## Ba5Al2S8 in Cmce, orthorhombic
r²SCAN results
r2SCAN gap without SOC: 3.08 eV